compound  space group  system  theory  remark  result
Ca2MgCu4Ga3  P-4m2  -  r2SCAN meta-GGA  -  reflection dip wavelength λ_dip 400 nm; reflectivity at the dip wavelength 39 %
TiNi9Sn2  P4/mmm  -  r2SCAN meta-GGA  metallic, and in good metals electrons carry most of the heat  B/G 2.17; compressional wave velocity 5.83 km s⁻¹; transverse sound velocity 3.11 km s⁻¹; mean sound speed 3.47 km s⁻¹; Debye temperature θ_D 450 K; minimum lattice thermal conductivity 1.3 W/(m·K)
K2TlTeS  P21/m  -  r²SCAN+rVV10  -  modulus of the sulfur nuclear quadrupole coupling e²Qq/h 17.7 MHz; highest pure quadrupole resonance frequency of sulfur 8.89 MHz
Y2Be2SiO7  P-421m  -  r2SCAN meta-GGA  -  second-order elastic constant C11 321 GPa; second-order elastic constant C12 124 GPa; second-order elastic constant C13 93.3 GPa; second-order elastic constant C33 298 GPa; second-order elastic constant C44 83.1 GPa; second-order elastic constant C66 114 GPa
LaNiSb  F-43m  (111) facet, top layer La, then Ni, from the bulk band edges  HSE06 hybrid DFT  -  E_vac − E_CBM 2.1 eV
LiNi2Al4  R-3m  -  DFT (PBEsol)  -  K_0 116 GPa
Co2Pt  -  (110) film, about 7 Å thick ({100} on the underlying cubic axes), with Ni for the outermost Co  DFT (PBEsol)  -  average nearest-neighbor distance 2.417 Å; vertical height h between the lowest and highest atoms 5.602 Å; separation between a replacement atom and the closest atom in the rest of the thin film 2.341 Å
ScHfNiIr  F-43m  -  r2SCAN meta-GGA  -  logarithmic volume derivative of the magnetic moment 7.16; bulk modulus 164 GPa
C14H20N2NiO8S2  P-1  -  r²SCAN+rVV10  -  effective DOS N_v (T = 300 K) 5.4e+20 cm⁻³; VB1–VB2 splitting in the spin channel of the VBM 0.40 eV; energy offset to the valence-band maximum of the other spin channel 0.28 eV
CaAg(SeO4)2  C2/m  -  r2SCAN meta-GGA  has imaginary modes  most imaginary phonon frequency -62 cm^-1; highest lattice vibrational frequency 949 cm^-1; zone-center wavenumber ν_LO of the highest longitudinal mode 949 cm^-1
AcMg2Pt  Cmcm  -  r2SCAN meta-GGA  -  Im ε_inter at ħω = 3 eV 9.2; Im ε_inter at ħω = 5 eV 4.0
Fm-3m Li2S(110) on F-43m AlP(110)  -  -  r²SCAN+rVV10 with HSE06 band edges  -  valence band offset (Li2S relative to AlP) -1.42 eV; conduction band offset (Li2S relative to AlP) 0.640 eV
SrRuSn2  P21/m  -  r2SCAN meta-GGA  -  second-order elastic constant C44 29.5 GPa; second-order elastic constant C55 24.9 GPa; second-order elastic constant C66 23.9 GPa; second-order elastic constant C15 0.0 GPa; second-order elastic constant C25 -1.5 GPa; second-order elastic constant C35 13.9 GPa
LaAlSe2  Pmn21  -  HSE06 hybrid DFT  -  frequency of the lowest Γ-point optical mode (negative values denote imaginary frequencies) 62.55 cm^-1
kesterite AgCuZnSnSe4  -  conduction-band electrons  r²SCAN + spin-orbit coupling  The undoped crystal's own electrons and holes change the coefficient by 10 μV/K or more up to 10¹⁸ per cm³ at 600 K and up to 10¹⁹ at 900 K, and the second set's often at heavier doping and lower temperature too. Those values hang on the gap, and on giving electrons and holes the same relaxation time. r2SCAN usually makes a gap too narrow. HSE06 gives these bands a gap of 0.75 eV  maximum power factor divided by relaxation time at 300 K with a Seebeck coefficient magnitude of at least 100 μV/K 0.66 ×10¹⁰ W/(m K² s); maximum power factor divided by relaxation time at 600 K with a Seebeck coefficient magnitude of at least 100 μV/K 8.5 ×10¹⁰ W/(m K² s)
Pt4Ni4Ga  -  thin (100)-oriented layer, around 8 Å in thickness, indices relative to the ordered structure's axes, outermost Ni exchanged for Fe  DFT (PBEsol)  -  workfunction 4.6 eV